NH4FeBP2O8(OH) [P21/c, No. 14] by r²SCAN+U => mean spins with what they induce (Fe) 5 μB
KOsCl6 [R-3] by r²SCAN+rVV10 => mean spins with what they induce (Os) 3 μB
V2CrNi [P4/mmm, No. 123] by r2SCAN meta-GGA => mean spins with what they induce (V) 1.57 μB, mean spins with what they induce (Cr) 1.54 μB
MoO(PO4) [Fdd2, No. 43] by r²SCAN+U (remark: Some of its fitted couplings may be false, so none of these values can be relied on) => mean spins with what they induce (Mo) 1 μB
LiWF6 [P-1, No. 2] by r²SCAN+U => mean spins with what they induce (W) 1 μB
Ba2MnN3 [Cmce] by r2SCAN meta-GGA => mean spins with what they induce (Mn) 1.66 μB
ZrMoMn4 [F-43m, No. 216] by r2SCAN meta-GGA => mean spins with what they induce (Mn) 2.72 μB
YAg2F6 [C2/m, No. 12] by r2SCAN meta-GGA => mean spins with what they induce (Ag) 0.50 μB
Na3VP3O9N [P213, No. 198] by r²SCAN+U => mean spins with what they induce (V) 2 μB
CrRhBr6 [C2, No. 5] by r²SCAN+U+rVV10 => mean spins with what they induce (Cr) 3 μB
BaSr2Fe2N4 [Immm, No. 71] by r2SCAN meta-GGA => mean spins with what they induce (Fe) 2.01 μB
Mg14NiVO16 [Pmmm] by r2SCAN meta-GGA => mean spins with what they induce (Ni) 1.91 μB, mean spins with what they induce (V) 2.97 μB